Compound & Symmetry & Theory & Result \\
\hline
Ti4N3 & R-3m & r2SCAN with the coupling to phonons & r2SCAN electronic specific heat coefficient γ, including any spin-orbit correction 11.27 mJ/(mol K²) \\
PdPt4Au4 & I4/mmm & r2SCAN & Pd 4d PDOS at E$_F$ (states/eV/Pd atom) 0.71; Pt 5d PDOS at E$_F$ (states/eV/Pt atom) 1.22; Au 5d PDOS at E$_F$ (states/eV/Au atom) 0.24 \\
Ba1 Ir1 La1 Li1 O6 & F$\bar{4}$3m & r2SCAN & volume magnetization μ$_{0M}$ 0.00 T \\
K2SrP2O6 & C2/m & r2SCAN & m$_h$* (4° from c) 0.84 m₀; effective hole mass parallel to b 2.2 m₀; hole effective mass at 4° from the normal to the bc plane 4.7 m₀ \\